r2SCAN meta-GGA predicts that ScRu6P4 [P-6m2] has a N(EF) of 0.38 per eV per atom.
r2SCAN, static, by perturbation theory predicts that NbO2I [Cm] has a powder average of the second-order non-linear coefficient d at zero frequency of 36.47 pm/V and a largest zero-frequency second-harmonic coefficient d for co-polarized fields of 71.05 pm/V.
r2SCAN meta-GGA gives Ba2MgReN4 [P21/m] a theoretical E_gap with SO coupling of 0.00 eV.
r2SCAN shifted to the HSE06 gap gives KBe2PH2 [Cmcm] a real part of the refractive index for E ∥ a at 589 nm of 2.07, a real part of the refractive index for E ∥ b at 589 nm of 2.17 and a nc(589 nm) of 2.19.